Simulation summary

We ran r2SCAN+rVV10 on TlZnInCl6 [P312] and found that its energy above hull is 27 meV/atom, its cohesive energy is 3.00 eV/atom, its density is 3.95 g/cm³ and its formation energy with spin-orbit coupling is -1.362 eV/atom.
We ran r2SCAN+rVV10 on Ba2PdNpS6 [C2/m] and found that its energy above hull is 79 meV/atom, its cohesive energy is 4.84 eV/atom, its density is 5.49 g/cm³ and its formation energy with spin-orbit coupling is -1.612 eV/atom.
When LiPuO₂(PO₄) [P1̄] is calculated with r2SCAN+U, the energy above hull is 17 meV/atom and the density is 5.29 g/cm³.
We ran r2SCAN+rVV10 on K₂Na₂NpS₄ [C2/m] and found that its energy above hull is 60 meV/atom, its cohesive energy is 3.92 eV/atom, its density is 3.17 g/cm³ and its formation energy with spin-orbit coupling is -1.544 eV/atom.